Simulation summary

r2SCAN predicts that the (01-12) surface of BaZnO2 (P3121) (ending in O over O and Zn) has a surface energy γ of 0.85 J/m2.
r2SCAN gives the (10-11) surface of hcp Cu (P63/mmc) a surface energy γ of 1.66 J/m2. As measured, Cu (Fm-3m) has a mean surface energy of 1.65 J/m² (solid-vapour).